In3Se4 (P-43m); r2SCAN+rVV10; unit cell volume (Z = 1) 212.8 Å³
InLiO (P4/mmm); RPBE; unit cell volume 43.32 Å³; number of atoms in the cell 3